DFT results

glassy Sn₀.₇Si₀.₃O₂ | r²SCAN+rVV10 (remark: a learned potential made the glass) | specific heat capacity in the harmonic approximation at 500 K 0.519 J/(g K) | specific heat capacity in the harmonic approximation at 600 K 0.542 J/(g K)
amorphous Zn58In42 oxide | r²SCAN+rVV10 (remark: a learned potential made the glass) | specific heat capacity in the harmonic approximation at 100 K 0.199 J/(g K) | specific heat capacity in the harmonic approximation at 150 K 0.283 J/(g K) | specific heat capacity in the harmonic approximation at 200 K 0.346 J/(g K) | specific heat capacity in the harmonic approximation at 250 K 0.390 J/(g K) | specific heat capacity in the harmonic approximation at 300 K 0.421 J/(g K) | specific heat capacity in the harmonic approximation at 400 K 0.459 J/(g K)
glassy Hf₀.₈₅Lu₀.₀₉Sr₀.₀₆O₁.₉ | r²SCAN+rVV10 (remark: a learned potential made the glass) | specific heat capacity in the harmonic approximation at 500 K 0.320 J/(g K) | specific heat capacity in the harmonic approximation at 600 K 0.330 J/(g K)
amorphous Ge13Se65Te22 | r²SCAN+rVV10 (remark: a learned potential made the glass) | specific heat capacity in the harmonic approximation at 100 K 0.205 J/(g K) | specific heat capacity in the harmonic approximation at 150 K 0.239 J/(g K) | specific heat capacity in the harmonic approximation at 200 K 0.255 J/(g K) | specific heat capacity in the harmonic approximation at 250 K 0.263 J/(g K) | specific heat capacity in the harmonic approximation at 300 K 0.268 J/(g K) | specific heat capacity in the harmonic approximation at 400 K 0.273 J/(g K)